{"formula": "glassy Al0.75Ba0.25Ox", "xc": "r2SCAN+rVV10", "remark": "a learned potential made the glass", "density [g/cm3]": 3.798, "elastic modulus [GPa]": 83.121, "mean cationic coordination number ⟨CN⟩": 5.074, "average bond length [Å]": 2.184, "formation energy E_f [eV per atom]": -3.247}
{"formula": "CaMg7O8", "sg": "P3m1", "xc": "GGA-PBEsol", "density [g/cm3]": 2.824, "average nearest-neighbour interatomic distance [Å]": 1.989, "mean Mg-site bond distance (CN = 4) [Å]": 1.993}